First-principles data

Formula	Space group	Functional	Remark	Result
Al2CuNi	P4/mmm, tetragonal	SevenNet-0 (machine-learned potential)	doubtful: it relaxed to a cell whose proportions differ from the given one's by over 8%	volume of the unit cell (Z = 1) 51.03 Å³; volume per atom 12.76 Å³
Mn3InAuO8	Cm, monoclinic	vdW-DF-cx	-	volume of the unit cell 290.7 Å³; number of formula units Z 2